* CoNiAl (I4mm): BEEF-vdW orbital moment of the most magnetic element 0.052 μB
* LiTl2U2S6 (C2/m): r2SCAN+rVV10 volume 27.3 Å³/atom
* ScInGeBr6 (P312): r2SCAN+rVV10 field gradient Vzz (Br) -15.5 ×10²¹ V/m², field gradient's asymmetry (Br) 0.31, quadrupole coupling size (Br) 116 MHz, highest NQR line (Br) 58.7 MHz
* YPd4AuAl2 (I4/mmm): r2SCAN meta-GGA density 9.89 g/cm³, energy above competing phases 0 meV/atom, cohesive energy 4.81 eV/atom, states at Fermi level 0.21 per eV per atom
* NaAgTe (F-43m): AK13 mean electronic relative permittivity 5.799, long-wavelength refractive index (mean over directions) 2.408, birefringence (extraordinary less ordinary index) 0.000
* Ba2AuAs2 (C2/m): r2SCAN+rVV10 states at the Fermi level 0.042 per eV per atom
* Li3AgH4Se2S2 (P1), 1 + 1 superlattice: r2SCAN meta-GGA calculated band gap 2.96 eV
* C18H22N2O6 (C2): r2SCAN+rVV10 electron density of states mass 15 m_e, effective density of conduction states at 300 K 1.4e+21 per cm³, distance to the next conduction band 2.56 eV, hole mass 4.0 m_e, hole density of states mass 3.5 m_e, effective density of valence states at 300 K 1.7e+20 per cm³
* NaCl-type MgSe: r2SCAN meta-GGA Frohlich binding (hole) 85 meV, Frohlich binding (electron) 47 meV
* Hf3Co3Ga (Cmcm), Sn_Ga center, on 1 of 6 sublattice sites: DFT (PBEsol) density of states within about 0.4 eV of the Fermi level 0.827 states/eV per atom
* Rb2UNpSe6 (Fm-3m): r2SCAN+rVV10 energy above hull 79 meV/atom, cohesive energy 4.27 eV/atom, density 5.83 g/cm³, formation energy with spin-orbit coupling -1.403 eV/atom
* Zr5C4O (Immm): DFT (PBEsol) volume 12.6 Å³/atom